Calculated properties

We ran r²SCAN+rVV10 on Ga5Al3N8 in P3m1 and found that its formation energy from the elements is -1.1 eV per atom.
When monoclinic Hf<sub>2</sub>Pd<sub>4</sub>Sb<sub>4</sub>Ti in No. 6 is calculated with DFT (r2SCAN), the formation energy from the elements is -0.6 eV per atom.